Computed values

La2Pt4Ge3Bi [P-4m2] by DFT (r2SCAN) -> spectral reflectance R(λ) at 450 nm 41 %, spectral reflectance R(λ) at 550 nm 45 %, spectral reflectance R(λ) at 633 nm 51 %, spectral reflectance R(λ) at 650 nm 52 %
AgGaSn [P4/nmm] by DFT (r2SCAN) -> spectral reflectance R(λ) at 450 nm 80 %, spectral reflectance R(λ) at 550 nm 81 %, spectral reflectance R(λ) at 633 nm 80 %, spectral reflectance R(λ) at 650 nm 81 %
Mg<sub>2</sub>Ni<sub>21</sub>P<sub>6</sub> [Fm-3m] by DFT (r2SCAN) -> spectral reflectance R(λ) at 450 nm 45 %, spectral reflectance R(λ) at 550 nm 48 %, spectral reflectance R(λ) at 633 nm 59 %, spectral reflectance R(λ) at 650 nm 60 %
IrCu2Zn2 [C2/c] by DFT (r2SCAN) -> spectral reflectance R(λ) at 450 nm 52 %, spectral reflectance R(λ) at 550 nm 56 %, spectral reflectance R(λ) at 633 nm 63 %, spectral reflectance R(λ) at 650 nm 63 %
ScHfSnC [P-3m1] by DFT (r2SCAN) -> spectral reflectance R(λ) at 450 nm 47 %, spectral reflectance R(λ) at 550 nm 51 %, spectral reflectance R(λ) at 633 nm 52 %, spectral reflectance R(λ) at 650 nm 53 %
SrMgZn<sub>10</sub> [Pmmm] by DFT (r2SCAN) -> spectral reflectance R(λ) at 450 nm 72 %, spectral reflectance R(λ) at 550 nm 69 %, spectral reflectance R(λ) at 633 nm 66 %, spectral reflectance R(λ) at 650 nm 66 %
La<sub>3</sub>Ni<sub>2</sub>Pd<sub>2</sub>Ge<sub>4</sub> [Immm] by DFT (r2SCAN) -> spectral reflectance R(λ) at 450 nm 42 %, spectral reflectance R(λ) at 550 nm 38 %, spectral reflectance R(λ) at 633 nm 40 %, spectral reflectance R(λ) at 650 nm 43 %
PdSn<sub>3</sub> [Cmce] by DFT (r2SCAN) -> spectral reflectance R(λ) at 450 nm 70 %, spectral reflectance R(λ) at 550 nm 70 %, spectral reflectance R(λ) at 633 nm 70 %, spectral reflectance R(λ) at 650 nm 70 %
LuCuSb2 [P4/nmm] by DFT (r2SCAN) -> spectral reflectance R(λ) at 450 nm 49 %, spectral reflectance R(λ) at 550 nm 47 %, spectral reflectance R(λ) at 633 nm 49 %, spectral reflectance R(λ) at 650 nm 49 %
Ca<sub>2</sub>Ag<sub>4</sub>ZnAl<sub>3</sub> [P-4m2] by DFT (r2SCAN) -> spectral reflectance R(λ) at 450 nm 72 %, spectral reflectance R(λ) at 550 nm 76 %, spectral reflectance R(λ) at 633 nm 79 %, spectral reflectance R(λ) at 650 nm 79 %
Sr2Pd3AgGa4 [P-4m2] by DFT (r2SCAN) -> spectral reflectance R(λ) at 450 nm 65 %, spectral reflectance R(λ) at 550 nm 72 %, spectral reflectance R(λ) at 633 nm 75 %, spectral reflectance R(λ) at 650 nm 76 %
BaNi<sub>2</sub>SbAs [P4/nmm] by DFT (r2SCAN) -> spectral reflectance R(λ) at 450 nm 31 %, spectral reflectance R(λ) at 550 nm 32 %, spectral reflectance R(λ) at 633 nm 45 %, spectral reflectance R(λ) at 650 nm 47 %
ScNi4Ga [F-43m] by DFT (r2SCAN) -> spectral reflectance R(λ) at 450 nm 51 %, spectral reflectance R(λ) at 550 nm 50 %, spectral reflectance R(λ) at 633 nm 57 %, spectral reflectance R(λ) at 650 nm 59 %
YB2C2 [P4/mbm] by DFT (r2SCAN) -> spectral reflectance R(λ) at 450 nm 20 %, spectral reflectance R(λ) at 550 nm 21 %, spectral reflectance R(λ) at 633 nm 43 %, spectral reflectance R(λ) at 650 nm 46 %
YZn<sub>2</sub>Al<sub>3</sub> [C2/m] by DFT (r2SCAN) -> spectral reflectance R(λ) at 450 nm 67 %, spectral reflectance R(λ) at 550 nm 65 %, spectral reflectance R(λ) at 633 nm 65 %, spectral reflectance R(λ) at 650 nm 65 %
Ba<sub>2</sub>MgAl<sub>2</sub> [C2/m] by DFT (r2SCAN) -> spectral reflectance R(λ) at 450 nm 53 %, spectral reflectance R(λ) at 550 nm 52 %, spectral reflectance R(λ) at 633 nm 50 %, spectral reflectance R(λ) at 650 nm 49 %